DFT results

SrAsH [#11], +1.6% isotropic strain within the (010) plane; PET-OMAD-S (machine-learned potential) (remark: without LO-TO splitting); top zone-centre optical mode: 1887 cm-1
BaAgBiTe3 [P21/m], holes; HSE06 with spin–orbit coupling; maximum PF/τ at 300 K: 8.6 ×10¹⁰ W/(m K² s); maximum PF/τ at 600 K: 12 ×10¹⁰ W/(m K² s); maximum PF/τ at 900 K: 14 ×10¹⁰ W/(m K² s)
Cd4MgS4Te [I-4m2]; HSE06; calculated minimum direct band gap: 1.620 eV
ZrTiSSe3 [Pm]; HSE06; calculated minimum direct band gap: 0.776 eV